First-principles data

[r2SCAN+rVV10] non-crystalline S-Te-As (45 at.% Te and 5 at.% As, balance S) (remark: a learned potential made the glass): harmonic phonon specific heat at 100 K = 0.220 kJ/(kg K), harmonic phonon specific heat at 150 K = 0.260 kJ/(kg K), harmonic phonon specific heat at 200 K = 0.281 kJ/(kg K), harmonic phonon specific heat at 250 K = 0.294 kJ/(kg K), harmonic phonon specific heat at 300 K = 0.302 kJ/(kg K), harmonic phonon specific heat at 400 K = 0.310 kJ/(kg K)
[r2SCAN+rVV10] amorphous Sb50Ge17Se33 (remark: a learned potential made the glass): harmonic phonon specific heat at 100 K = 0.191 kJ/(kg K), harmonic phonon specific heat at 150 K = 0.219 kJ/(kg K), harmonic phonon specific heat at 200 K = 0.232 kJ/(kg K), harmonic phonon specific heat at 250 K = 0.238 kJ/(kg K), harmonic phonon specific heat at 300 K = 0.242 kJ/(kg K), harmonic phonon specific heat at 400 K = 0.246 kJ/(kg K)
[r2SCAN+rVV10] non-crystalline SiC0.065N0.234 (ρ = 2.630 g/cm³) (remark: a learned potential made the glass): harmonic phonon specific heat at 500 K = 0.875 kJ/(kg K), harmonic phonon specific heat at 600 K = 0.911 kJ/(kg K)
[r2SCAN+rVV10] amorphous Ta51Si34Hf15 oxide (remark: a learned potential made the glass): harmonic phonon specific heat at 500 K = 0.418 kJ/(kg K), harmonic phonon specific heat at 600 K = 0.437 kJ/(kg K)
[r2SCAN meta-GGA] non-crystalline Ni-Ti-Ta-N (12 at.% Ti, 11 at.% Ta and 9 at.% N, balance Ni) (remark: a learned potential made the glass): harmonic phonon specific heat at 500 K = 0.358 kJ/(kg K), harmonic phonon specific heat at 600 K = 0.363 kJ/(kg K)
[r2SCAN+rVV10] non-crystalline silicon yttrium oxide (Si0.89Y0.11O1.945) (remark: a learned potential made the glass; the cells have voids): harmonic phonon specific heat at 100 K = 0.252 kJ/(kg K), harmonic phonon specific heat at 150 K = 0.389 kJ/(kg K), harmonic phonon specific heat at 200 K = 0.504 kJ/(kg K), harmonic phonon specific heat at 250 K = 0.600 kJ/(kg K), harmonic phonon specific heat at 300 K = 0.680 kJ/(kg K), harmonic phonon specific heat at 400 K = 0.802 kJ/(kg K)
[r2SCAN+rVV10] non-crystalline Se-Ge-Sb-S (24 at.% Ge, 19 at.% Sb and 13 at.% S, balance Se) (remark: a learned potential made the glass): harmonic phonon specific heat at 500 K = 0.307 kJ/(kg K), harmonic phonon specific heat at 600 K = 0.309 kJ/(kg K)
[r2SCAN+rVV10] amorphous As35Sb31Se21Te13 (remark: a learned potential made the glass): harmonic phonon specific heat at 100 K = 0.195 kJ/(kg K), harmonic phonon specific heat at 150 K = 0.224 kJ/(kg K), harmonic phonon specific heat at 200 K = 0.237 kJ/(kg K), harmonic phonon specific heat at 250 K = 0.244 kJ/(kg K), harmonic phonon specific heat at 300 K = 0.248 kJ/(kg K), harmonic phonon specific heat at 400 K = 0.251 kJ/(kg K)